{"compound": "EuVO4", "space_group": "I41/amd", "method": "PBE+D3", "energy of formation [eV/atom]": -2.76}
{"compound": "Mg3AgAu2 intermetallic", "space_group": "P4/mmm", "method": "DFT (r2SCAN)", "states at the Fermi level [per eV per atom]": 0.28}
{"compound": "niobium chromium boride (Nb2Cr3B4)", "space_group": "P21/c", "method": "DFT (r2SCAN)", "remark": "metallic, and in good metals electrons carry most of the heat", "bulk over shear modulus": 1.36, "longitudinal sound speed [km/s]": 9.03, "transverse sound speed [km/s]": 5.50, "mean sound speed [km/s]": 6.08, "Debye temperature [K]": 842, "minimum lattice thermal conductivity [W/(m K)]": 2.4}
{"compound": "La2Cr2Si2N", "space_group": "C2/m", "method": "r²SCAN+SOC", "magnetic anisotropy constant [MJ/m³]": 0.17, "magnetic anisotropy energy [meV per magnetic atom]": 0.067}
{"compound": "lanthanum molybdenum oxide (La2MoO6)", "space_group": "I-42m", "system": "O 1s", "method": "hybrid DFT (HSE06)", "binding energy from the valence band top [eV]": 526.47}
{"compound": "NiPSe3", "space_group": "C2/m", "system": "at 600 K", "method": "r²SCAN+rVV10", "lattice thermal conductivity [W/(m K)]": 3.7, "isotopically pure lattice thermal conductivity [W/(m K)]": 3.7, "lattice thermal conductivity in 100 nm grains [W/(m K)]": 2.7, "lattice thermal diffusivity [mm²/s]": 2.0, "isochoric heat capacity [MJ/(m³ K)]": 1.88, "heat capacity weighted anharmonic linewidth percent of frequency": 3.0}
{"compound": "Ir(111) in contact with WO3(010) (monoclinic tungsten trioxide structure)", "method": "r²SCAN+rVV10", "spacing [Å]": 1.96}
{"compound": "VMo2S5Se", "space_group": "P3m1", "method": "r²SCAN+D3(BJ)", "lowest optical phonon at the zone centre (negative if imaginary) [cm⁻¹]": 26.05}
{"compound": "FePd2Al3 intermetallic", "space_group": "P4/mmm", "method": "AM05", "energy of formation [eV/atom]": -0.71}
{"compound": "Sb2O5", "space_group": "C2/c", "system": "at 300 K", "method": "DFT (r2SCAN)", "cubic forces at classical thermal displacements percent of harmonic": 14, "four phonon percent of heat carrying phonons scattering": 3, "tunnelling percent of conductivity": 2}
{"compound": "neodymium nickel antimonide (NdNiSb2)", "space_group": "P4/nmm", "system": "Mössbauer signal from 121Sb nuclei", "method": "DFT (r2SCAN)", "mean isomer shift against InSb [mm/s]": 0.23}
{"compound": "MnFe2Co3 intermetallic", "space_group": "P4/mmm", "method": "DFT (r2SCAN)", "plasma frequency [eV]": 4.73, "rms Fermi velocity [×10⁵ m/s]": 8.26, "resistivity times mean free path [×10⁻¹⁶ Ω m²]": 19.2, "lowest plasma frequency [eV]": 4.57, "highest plasma frequency [eV]": 5.04, "resistivity times mean free path along best axis [×10⁻¹⁶ Ω m²]": 17.8}
{"compound": "Mg2Cd2SeTe3", "space_group": "Fmm2", "method": "DFT (LDA)", "volume [Å³/atom]": 31.6}
{"compound": "palladium zinc silicide (Pd6Zn2Si)", "space_group": "P-62m", "method": "DFT (r2SCAN)", "mean Bader charge (Pd) [e]": -0.35, "mean Bader charge (Zn) [e]": 0.47, "mean Bader charge (Si) [e]": 1.14}
{"compound": "TlCrH2Cl8", "space_group": "P-1", "method": "r²SCAN+U+rVV10", "band centre from the valence band top (filled shells, H 1s) [eV]": -5.19, "electrons per atom (filled shells, Cl 3p)": 5.3, "band centre from the valence band top (filled shells, Cl 3p) [eV]": -1.60}
{"compound": "potassium thallium vanadium oxide (K2TlVO4)", "space_group": "Pmmn", "method": "r²SCAN shifted to the HSE06 gap", "refractive index at long wavelengths": 1.92, "electronic permittivity": 3.70, "refractive index at 589 nm": 1.98, "birefringence at long wavelengths": 0.034, "birefringence at 589 nm": 0.034, "Abbe number": 22}
{"compound": "Y5Si3C", "space_group": "P63/mcm", "method": "DFT (r2SCAN)", "colour CIELAB (L*)": 73, "colour CIELAB (a*)": -7, "colour CIELAB (b*)": 4, "colour CIELAB (C*)": 8}
{"compound": "CoRuIr6 intermetallic", "space_group": "P4/mmm", "method": "DFT (r2SCAN)", "states at the Fermi level [per eV per atom]": 0.75}
{"compound": "YMnSi", "space_group": "Pnma", "method": "DFT (r2SCAN)", "energy of formation [eV/atom]": -0.66}
{"compound": "nickel gold fluoride (NiAuF5)", "space_group": "C2/c", "method": "hybrid DFT (HSE06)", "sizes of the largest moments within atomic spheres (Ni) [μB]": 1.75}
{"compound": "titanium telluride (Ti2Te3)", "space_group": "R-3", "method": "r²SCAN+rVV10", "hydrostatic bulk modulus [GPa]": 50.4}
{"compound": "K2TeCl4", "space_group": "I4/mmm", "method": "r²SCAN+rVV10", "electrons per atom (filled shells, K 3p)": 6.0, "band centre from the valence band top (filled shells, K 3p) [eV]": -13.17, "electrons per atom (filled shells, Te 5s)": 2.0, "band centre from the valence band top (filled shells, Te 5s) [eV]": -10.19, "electrons per atom (filled shells, Te 5p)": 3.5, "electrons per atom (filled shells, Cl 3p)": 5.5}
{"compound": "W2NCl8", "space_group": "P-1", "method": "r²SCAN+U+rVV10", "energy of formation [eV/atom]": -0.88}
{"compound": "CaMg3(CO3)4", "space_group": "R32", "system": "holes", "method": "r²SCAN+SOC", "remark": "The holes are so heavy that they may hop rather than move in bands, which the calculation assumes", "Seebeck coefficient at 300 K (doping 1e+18 per cm³) [μV/K]": 790, "Seebeck coefficient at 300 K (doping 1e+19 per cm³) [μV/K]": 591, "Seebeck coefficient at 300 K (doping 1e+20 per cm³) [μV/K]": 392, "Seebeck coefficient at 300 K (doping 1e+21 per cm³) [μV/K]": 186}
{"compound": "orthorhombic Cu2ZnSiS4", "system": "Cu-on-Zn antisite defect", "method": "r²SCAN with HSE06 band edges", "unpaired electrons (charge 0)": 1, "unpaired electrons (charge -1)": 0.00}
{"compound": "Y4CoGa3 intermetallic", "space_group": "Pmm2", "method": "DFT (r2SCAN)", "states at the Fermi level per eV per atom of its element (Y 4d)": 0.73, "states at the Fermi level per eV per atom of its element (Co 3d)": 0.65, "states at the Fermi level per eV per atom of its element (Ga 4s)": 0.011, "states at the Fermi level per eV per atom of its element (Ga 4p)": 0.39}
{"compound": "a-HfSiO4 with a Cu3Au overlayer", "method": "r²SCAN with HSE06 band edges", "remark": "a learned potential made the glass; doubtful", "hole barrier [eV]": 4.325}
{"compound": "technetium nickel boride (TcNi2B2)", "space_group": "C2/m", "method": "DFT (r2SCAN)", "calculated band gap [eV]": 0.00}
{"compound": "HfPt2Cu intermetallic", "space_group": "I4/mmm", "method": "DFT (r2SCAN)", "states at Fermi level with spin-orbit coupling [per eV per atom]": 0.36, "cohesive energy with spin-orbit coupling [eV/atom]": 5.96}
{"compound": "Nb6Mo5Al", "space_group": "C2/m", "method": "DFT-PBEsol", "density of states within about 0.4 eV of the Fermi level [states/eV per atom]": 0.649}
{"compound": "radium platinum sulfide (RaPt2S4)", "space_group": "P21/m", "method": "DFT (r2SCAN)", "mean Bader basin volume (Ra) [Å³]": 30.4, "mean Bader basin volume (Pt) [Å³]": 21.8, "mean Bader basin volume (S) [Å³]": 22.3}
{"compound": "Sc6Fe2Ga", "space_group": "Immm", "method": "DFT (r2SCAN)", "electrons per atom (filled shells, Sc 3d)": 1.8, "band centre from the Fermi level (filled shells, Sc 3d) [eV]": -1.35, "electrons per atom (filled shells, Fe 3d)": 6.9, "band centre from the Fermi level (filled shells, Fe 3d) [eV]": -2.31, "electrons per atom (filled shells, Ga 4s)": 1.3, "band centre from the Fermi level (filled shells, Ga 4s) [eV]": -6.34}